First-principles data

[HSE06] Sr2OCN2 (R-3m), native O interstitial (O_i) (remark: further charges may be stable): trap level E_t − E_v (2-/0) = 2.51 eV, trap depth E_c − E_t (2-/0) = 2.41 eV
[r2SCAN+rVV10 with HSE06 band edges] zincblende MgTe, native Mg interstitial (Mg_i) (remark: further charges may be stable): trap level E_t − E_v (+/2+) = 2.47 eV, trap depth E_c − E_t (+/2+) = 0.86 eV, trap level E_t − E_v (0/+) = 2.77 eV, trap depth E_c − E_t (0/+) = 0.56 eV
[r2SCAN with HSE06 band edges] chalcopyrite InCuS2 (I-42d), Cu vacancy defect (Vac_Cu): trap level E_t − E_v (-/0) = 0.07 eV, trap depth E_c − E_t (-/0) = 1.13 eV
[HSE06] tetragonal TiSrO3, Nb–vacancy complex (Nb_Ti–Vac_Ti) (remark: sensitive to the host's soft mode; the perfect host can distort, which the reference lacks; the host may rearrange around Nb_Ti–v_Ti(+1); Nb_Ti–v_Ti can rearrange into a lower defect): trap level E_t − E_v (3-/+) = 1.23 eV
[r2SCAN with HSE06 band edges] Hf7Ca2O16 (R-3), native Hf interstitial (Hf_i): trap level E_t − E_v (3+/4+) = 3.44 eV, trap depth E_c − E_t (3+/4+) = 2.54 eV, trap level E_t − E_v (2+/3+) = 3.92 eV, trap depth E_c − E_t (2+/3+) = 2.05 eV, trap level E_t − E_v (+/2+) = 4.31 eV, trap depth E_c − E_t (+/2+) = 1.67 eV
[HSE06] MgCd4Te5 (R3m), Cd on Te's site, site 3a at 0 0 0.75 (remark: further charges may be stable): trap level E_t − E_v (0/2+) = 1.07 eV, trap depth E_c − E_t (0/2+) = 0.71 eV, trap level E_t − E_v (-/0) = 1.73 eV, trap depth E_c − E_t (-/0) = 0.05 eV
[r2SCAN+rVV10 with HSE06 band edges] ZnCdSe2 (Pmn2_1), native Cd interstitial (Cd_i) (remark: further charges may be stable): trap level E_t − E_v (+/2+) = 1.34 eV, trap depth E_c − E_t (+/2+) = 0.51 eV, trap level E_t − E_v (0/+) = 1.59 eV, trap depth E_c − E_t (0/+) = 0.26 eV
[r2SCAN with HSE06 band edges] ZnMg5O6 (C2/m), Dy substituting for Zn (Dy_Zn) (remark: 4f levels left out): trap level E_t − E_v (0/+) = 5.46 eV, trap depth E_c − E_t (0/+) = 0.04 eV